First-principles data

With DFT-r2SCAN, we obtain for ZrHfSn (#129) a volume of the conventional unit cell (6 atoms) of 136.2 Å³ and a volume per atom of 22.71 Å³. With rev-vdW-DF2, we obtain for monoclinic gallium telluride a volume of the conventional unit cell of 735.8 Å³ and a number of atoms in the cell of 24. Calculations on CrC (P63/mmc) with r2SCAN+rVV10 yield a volume of the conventional unit cell (4 atoms) of 34.40 Å³. With DFT-r2SCAN, we obtain for rubidium tungstate (Rb₂WO₄) (#70) a volume of the conventional unit cell of 1229 Å³ and a number of formula units Z of 8. With DFT-PBEsol, we obtain for Zn3V2O8 (P-1) a volume of the conventional unit cell of 159.9 Å³ and a number of atoms in the cell of 13. With PBE0, we obtain for zinc telluride (ZnTe) a volume of the conventional unit cell of 231.7 Å³ and a number of atoms in the cell of 8. With SevenNet-l3i5+D3(BJ) (machine-learned potential), we obtain for AlGeNO2 (Imma) a volume of the conventional unit cell (Z = 4) of 187.9 Å³. With DFT-PBEsol, we obtain for In₂PAs (#8) a volume of the conventional unit cell of 642.9 Å³, a number of atoms in the cell of 24 and a volume per atom of 26.79 Å³. Calculations on TiPtSi (F-43m) with DFT (LDA) yield a volume of the conventional unit cell of 195.4 Å³, a number of formula units Z of 4 and a volume per atom of 16.28 Å³. With PET-OMat-S (machine-learned potential), we obtain for PbHg₂SSe₂ (#164) a volume of the conventional unit cell of 151.6 Å³ and a number of formula units Z of 1. Calculations on zinc selenide (ZnSe) (#160) with DFT-HSE06 yield a volume of the conventional unit cell (hexagonal axes, 24 atoms) of 556.1 Å³. With DFT-PBEsol, we obtain for MnFeNi6 (P4/mmm) a volume of the conventional unit cell of 171.5 Å³ and a number of formula units Z of 2.